Calculated properties

rhombohedral ordered Bi2Te1.5Se1.5 [R3m] by r2SCAN+rVV10 → unit cell volume (hexagonal axes, 30 atoms) 959.4 Å³, volume per atom 31.98 Å³
monoclinic Bi2In2Ni3 [C2/m] by DFT-PBEsol → unit-cell volume (14 atoms) 263.3 Å³
tetragonal CdLiRbS2 [I-4m2] by DFT (LDA) → unit-cell volume (Z = 2) 222.2 Å³
rhombohedral Ga4Rh2NiCa [R-3m] by DFT-r2SCAN → volume of the unit cell (hexagonal axes) 397.0 Å³, number of atoms in the cell 24
rhombohedral RuLa2SrO6 [R-3] by DFT-PBEsol → volume of the conventional unit cell (hexagonal axes) 435.0 Å³, number of formula units Z 3, volume per atom 14.50 Å³
tetragonal Ga6PdSr [P4/mmm] by DFT-r2SCAN → unit-cell volume 155.0 Å³, number of atoms in the cell 8, volume per atom 19.38 Å³
monoclinic Sr3Cs2I8 [C2/m] by r2SCAN+rVV10 → cell volume V (Z = 2) 1393 Å³
tetragonal K2Rb2OBr2 [I4/mmm] by DFT-r2SCAN → unit cell volume 465.2 Å³, number of formula units Z 2
trigonal AuYSiH [P-3m1] by DFT-r2SCAN → volume of the conventional unit cell 125.0 Å³, number of atoms in the cell 8
Pb2OTe [P-4m2] by rVV10 → cell volume 110.2 Å³, number of atoms in the cell 4, volume per atom 27.55 Å³
hexagonal Zr4C2PS [P-6m2] by DFT-r2SCAN → volume of the unit cell (Z = 1) 125.4 Å³
tetragonal MnNi2Sb [P4/mmm] by DFT-PBEsol → cell volume V (4 atoms) 54.97 Å³